Task: estimate the r²SCAN+rVV10 with HSE06 band edges result for a strontium vacancy defect (VSr) in SrCaTeSe [R3m, rhombohedral].
Answer: unpaired electron number in the q = -1 state 1 and unpaired electron number in the q = -2 state 0.00

Q: What does r²SCAN with HSE06 band edges give for a zinc atom occupying a scandium lattice site (ZnSc) in FrSc(SeO4)2 [P-3, trigonal] (remark: further charges may be stable)?
A: The unpaired electron number in the q = 0 state is 1 and the unpaired electron number in the q = -1 state is 0.00.

Q: What does r²SCAN with HSE06 band edges give for In on Cd's site in Mg4CdS5 [I-4m2] (remark: further charges may be stable)?
A: The unpaired electron number in the q = +1 state is 0.00 and the unpaired electron number in the q = 0 state is 1.

Task: estimate the r²SCAN with HSE06 band edges result for a europium atom occupying a zinc lattice site (EuZn) in Zn2GeSiN4 [P21, monoclinic] (2a site at (0.08, 0, 0.37)).
Answer: unpaired electron number in the q = +1 state 6 and unpaired electron number in the q = 0 state 7

Q: What does r²SCAN+rVV10 with HSE06 band edges give for a zinc vacancy defect (VZn) in ZnInGeAs3 [Cm, monoclinic] (remark: further charges may be stable)?
A: The unpaired electron number in the q = -1 state is 1 and the unpaired electron number in the q = -2 state is 0.00.

Q: What does r²SCAN with HSE06 band edges give for interstitial Sn in chalcopyrite BeSnAs2 [I-42d] (remark: further charges may be stable)?
A: The unpaired electron number in the q = +3 state is 1, the unpaired electron number in the q = +2 state is 0.00 and the unpaired electron number in the q = 0 state is 0.00.

Task: estimate the r²SCAN+rVV10 with HSE06 band edges result for Sb on Sn's site in Ag2CdSnS4 [I-42m].
Answer: unpaired electron number in the q = +1 state 0.00 and unpaired electron number in the q = 0 state 1

Task: estimate the r²SCAN with HSE06 band edges result for an oxygen atom occupying a fluorine lattice site (OF) in CsSbF4 [Pbam, orthorhombic] (4h position, fractional coordinates 0.16, 0.1, 0.5).
Answer: unpaired electron number in the q = +1 state 0.00, unpaired electron number in the q = 0 state 1 and unpaired electron number in the q = -1 state 0.00

Task: estimate the r²SCAN with HSE06 band edges result for a germanium vacancy defect (VGe) in yavapaiite-type BaGe(PO4)2 [C2/m, monoclinic].
Answer: unpaired electron number in the q = -3 state 1 and unpaired electron number in the q = -4 state 0.00

Task: estimate the r²SCAN with HSE06 band edges result for S vacancy in CaAl4S7 [Pmn21] (site 4b at 0.12 0.31 0.31) (remark: further charges may be stable).
Answer: unpaired electron number in the q = +2 state 0.00, unpaired electron number in the q = 0 state 0.00, unpaired electron number in the q = -1 state 1 and unpaired electron number in the q = -2 state 0.00

Task: estimate the r²SCAN with HSE06 band edges result for Fe on Sn's site in Cu4CdZnSn2S8 [P-42m] (site 1d at 0.5 0.5 0) (remark: further charges may be stable).
Answer: unpaired electron number in the q = 0 state 4 and unpaired electron number in the q = -1 state 5

Q: What does r²SCAN+rVV10 with HSE06 band edges give for a vanadium atom occupying a copper lattice site in chalcopyrite CuInTe2?
A: The unpaired electron number in the q = +2 state is 2, the unpaired electron number in the q = +1 state is 3 and the unpaired electron number in the q = 0 state is 4.

Q: What does r²SCAN with HSE06 band edges give for Al on Ti's site in La2TiO5 [Pnma]?
A: The unpaired electron number in the q = +2 state is 1, the unpaired electron number in the q = +1 state is 0.00 and the unpaired electron number in the q = -1 state is 0.00.

Q: What does r²SCAN with HSE06 band edges give for an oxygen interstitial (O_{i}) in Ta2O5 [Cm, monoclinic] (remark: further charges may be stable)?
A: The unpaired electron number in the q = +3 state is 1, the unpaired electron number in the q = +2 state is 2 and the unpaired electron number in the q = -2 state is 0.00.

Q: What does r²SCAN with HSE06 band edges give for a nitrogen atom occupying an oxygen lattice site (NO) in Al4SnO7 [Pmn21, orthorhombic] (4b site (0.22, 0.36, 0.17)) (remark: further charges may be stable)?
A: The unpaired electron number in the q = 0 state is 1 and the unpaired electron number in the q = -1 state is 0.00.

Task: estimate the r²SCAN with HSE06 band edges result for Mg on Al's site in Li3AlN2 [Ia-3] (remark: further charges may be stable).
Answer: unpaired electron number in the q = 0 state 1 and unpaired electron number in the q = -1 state 0.00

Q: What does r²SCAN with HSE06 band edges give for a cobalt atom occupying a zinc lattice site (CoZn) in CuZn2AlSe4 [I-42m, tetragonal]?
A: The unpaired electron number in the q = 0 state is 3 and the unpaired electron number in the q = -1 state is 2.

Task: estimate the r²SCAN with HSE06 band edges result for Ni on Sc's site in Y3ScO6 [Cmc21].
Answer: unpaired electron number in the q = +2 state 1, unpaired electron number in the q = +1 state 0.00, unpaired electron number in the q = -1 state 0.00, unpaired electron number in the q = -2 state 1 and unpaired electron number in the q = -3 state 0.00

Task: estimate the r²SCAN with HSE06 band edges result for an antimony atom occupying a tellurium lattice site (SbTe) in SrSnTeO6 [P312, trigonal] (remark: further charges may be stable).
Answer: unpaired electron number in the q = 0 state 1 and unpaired electron number in the q = -1 state 0.00

Q: What does r²SCAN with HSE06 band edges give for Ce on Si's site in zinc-blende GeSi [F-43m]?
A: The unpaired electron number in the q = +1 state is 1, the unpaired electron number in the q = 0 state is 2 and the unpaired electron number in the q = -1 state is 1.

Q: What does r²SCAN with HSE06 band edges give for zinc on the selenium site (ZnSe) in ZnBe2Se3 [Cc, monoclinic] (4a site at (0.1, 0.42, 0.37)) (remark: further charges may be stable)?
A: The unpaired electron number in the q = +2 state is 0.00, the unpaired electron number in the q = +1 state is 1, the unpaired electron number in the q = 0 state is 0.00, the unpaired electron number in the q = -1 state is 1 and the unpaired electron number in the q = -2 state is 0.00.

Task: estimate the r²SCAN with HSE06 band edges result for a nitrogen atom occupying an antimony lattice site (NSb) in Hf2Pd2AlSb [I-42d, tetragonal] (remark: further charges may be stable).
Answer: unpaired electron number in the q = -1 state 1

Q: What does r²SCAN+rVV10 with HSE06 band edges give for an aluminum atom occupying a germanium lattice site (AlGe) in low-temperature GeS2 [Fdd2, orthorhombic] (8a site at (0, 0, 0))?
A: The unpaired electron number in the q = +1 state is 0.00, the unpaired electron number in the q = 0 state is 1 and the unpaired electron number in the q = -1 state is 0.00.

Q: What does r²SCAN with HSE06 band edges give for a nitrogen atom occupying an oxygen lattice site (NO) in Ba2Y2O5 [C2/m, monoclinic] (4i site at (0.34, 0, 0.62))?
A: The unpaired electron number in the q = +2 state is 1, the unpaired electron number in the q = 0 state is 1 and the unpaired electron number in the q = -1 state is 0.00.